| crystal | symmetry | method | result |
|---|---|---|---|
| scandium aluminate (ScAlO3) | R3c | PBE | unit cell volume (hexagonal axes, Z = 6) 301.1 Å³ |
| BiAlSb2 | P-4m2 | MACE-MPA-0+D3(BJ) (machine-learned potential) | conventional cell volume (Z = 1) 138.5 Å³ |